Calculations on tetragonal Cu3Ni (space group #139) with r2SCAN yield an imaginary part of the interband dielectric function at 0.5 eV of 87, an imaginary part of the interband dielectric function at 0.75 eV of 67, an imaginary part of the interband dielectric function at 1 eV of 48, an imaginary part of the interband dielectric function at 1.25 eV of 32, an imaginary part of the interband dielectric function at 1.5 eV of 24 and an imaginary part of the interband dielectric function at 2 eV of 18.
Calculations on orthorhombic La3Pt3Zn (space group #63) with r2SCAN yield an imaginary part of the interband dielectric function at 0.5 eV of 81, an imaginary part of the interband dielectric function at 0.75 eV of 43, an imaginary part of the interband dielectric function at 1 eV of 39, an imaginary part of the interband dielectric function at 1.25 eV of 30, an imaginary part of the interband dielectric function at 1.5 eV of 27 and an imaginary part of the interband dielectric function at 2 eV of 15.
With r2SCAN, we obtain for hexagonal GaMg7 (space group #187) an imaginary part of the interband dielectric function at 0.5 eV of 156, an imaginary part of the interband dielectric function at 0.75 eV of 128, an imaginary part of the interband dielectric function at 1 eV of 74, an imaginary part of the interband dielectric function at 1.25 eV of 48, an imaginary part of the interband dielectric function at 1.5 eV of 39 and an imaginary part of the interband dielectric function at 2 eV of 14.
Calculations on cubic CRu6Zr2 (space group #225) with r2SCAN yield an imaginary part of the interband dielectric function at 3 eV of 33 and an imaginary part of the interband dielectric function at 5 eV of 12.